{"compound": "CaCu2Si2", "space_group": "I4/mmm, tetragonal", "method": "DFT-r2SCAN", "shear elastic modulus [GPa]": 60.8, "modulus of elasticity [GPa]": 152, "Poisson's ratio": 0.25, "crystallographic density Dx [g cm⁻³]": 4.62, "hydrostatic bulk modulus [GPa]": 100, "AU": 0.23, "experimental value": "bulk modulus = 93 GPa"}
{"compound": "V2O3 (vanadium(III) oxide)", "space_group": "P1, triclinic", "method": "r²SCAN+U", "shear elastic modulus [GPa]": 72.5, "modulus of elasticity [GPa]": 190, "Poisson's ratio": 0.31, "crystallographic density Dx [g cm⁻³]": 4.80, "hydrostatic bulk modulus [GPa]": 151, "AU": 0.71, "experimental value": "V2O3 (corundum, R-3c): density = 4.87 g/cm³ (given as specific gravity); V2O3 (karelianite, corundum type, R-3c): bulk modulus = 175 GPa (300 K); V2O3 (α-Al2O3 type (trigonal), R-3c): shear modulus = 80.18 GPa (single crystal, 273 K, Hill average, ultrasonic pulse), Poisson's ratio = 0.294 (single crystal, 298 K, Hill average, ultrasonic pulse)"}
{"compound": "LaFeZnAl2", "space_group": "P4/mmm, tetragonal", "method": "DFT-r2SCAN", "shear elastic modulus [GPa]": 49.2, "modulus of elasticity [GPa]": 121, "Poisson's ratio": 0.23, "crystallographic density Dx [g cm⁻³]": 5.26, "hydrostatic bulk modulus [GPa]": 74.1, "AU": 2.1}
{"compound": "BaZn2Al2", "space_group": "I4/mmm, tetragonal", "method": "DFT-r2SCAN", "shear elastic modulus [GPa]": 30.2, "modulus of elasticity [GPa]": 75.8, "Poisson's ratio": 0.26, "crystallographic density Dx [g cm⁻³]": 4.69, "hydrostatic bulk modulus [GPa]": 51.8, "AU": 0.27}
{"compound": "TiTaSi2P2", "space_group": "P4mm, tetragonal", "method": "DFT-r2SCAN", "shear elastic modulus [GPa]": 89.7, "modulus of elasticity [GPa]": 227, "Poisson's ratio": 0.27, "crystallographic density Dx [g cm⁻³]": 6.45, "hydrostatic bulk modulus [GPa]": 163, "AU": 1.7}
{"compound": "Sc4RuCu2Al", "space_group": "R-3m", "method": "DFT-r2SCAN", "shear elastic modulus [GPa]": 46.9, "modulus of elasticity [GPa]": 122, "Poisson's ratio": 0.30, "crystallographic density Dx [g cm⁻³]": 5.17, "hydrostatic bulk modulus [GPa]": 102, "AU": 0.45}
{"compound": "LaNiAuAl5", "space_group": "Imm2, orthorhombic", "method": "DFT-r2SCAN", "shear elastic modulus [GPa]": 61.7, "modulus of elasticity [GPa]": 154, "Poisson's ratio": 0.25, "crystallographic density Dx [g cm⁻³]": 6.05, "hydrostatic bulk modulus [GPa]": 102, "AU": 0.12}
{"compound": "LiNb2O5", "space_group": "Cmcm, orthorhombic", "method": "DFT-r2SCAN", "shear elastic modulus [GPa]": 50, "modulus of elasticity [GPa]": 134}
{"compound": "Mg2Al4ZrSiN8", "space_group": "P1, triclinic", "method": "DFT-r2SCAN", "shear elastic modulus [GPa]": 98, "modulus of elasticity [GPa]": 248}
{"compound": "olivine-type Mg2SiS4", "space_group": "Pnma", "method": "DFT-r2SCAN", "shear elastic modulus [GPa]": 33.5, "modulus of elasticity [GPa]": 84.7, "Poisson's ratio": 0.26, "crystallographic density Dx [g cm⁻³]": 2.43, "hydrostatic bulk modulus [GPa]": 59.1, "AU": 0.27}
{"compound": "La8ScIn2", "space_group": "Immm, orthorhombic", "method": "DFT-r2SCAN", "shear elastic modulus [GPa]": 13.7, "modulus of elasticity [GPa]": 36.4, "Poisson's ratio": 0.33, "crystallographic density Dx [g cm⁻³]": 6.10, "hydrostatic bulk modulus [GPa]": 34.5, "AU": 0.66}
{"compound": "TiCrSi4", "space_group": "P2", "method": "DFT-r2SCAN", "shear elastic modulus [GPa]": 143, "modulus of elasticity [GPa]": 331}
{"compound": "Sr5Mg4Ag", "space_group": "P4/mmm, tetragonal", "method": "DFT-r2SCAN", "shear elastic modulus [GPa]": 11.7, "modulus of elasticity [GPa]": 29.8, "Poisson's ratio": 0.27, "crystallographic density Dx [g cm⁻³]": 3.03, "hydrostatic bulk modulus [GPa]": 22.0, "AU": 1.1}
{"compound": "InGeO3", "space_group": "P-31m, trigonal", "method": "DFT-r2SCAN", "shear elastic modulus [GPa]": 47.7, "modulus of elasticity [GPa]": 126, "Poisson's ratio": 0.32, "crystallographic density Dx [g cm⁻³]": 5.36, "hydrostatic bulk modulus [GPa]": 113, "AU": 0.77}
{"compound": "ScHfAl6", "space_group": "P4/mmm, tetragonal", "method": "DFT-r2SCAN", "shear elastic modulus [GPa]": 75.7, "modulus of elasticity [GPa]": 183, "Poisson's ratio": 0.21, "crystallographic density Dx [g cm⁻³]": 4.74, "hydrostatic bulk modulus [GPa]": 103, "AU": 0.00}
{"compound": "Pd4Te", "space_group": "Fdd2, orthorhombic", "method": "DFT-r2SCAN", "shear elastic modulus [GPa]": 21, "modulus of elasticity [GPa]": 59}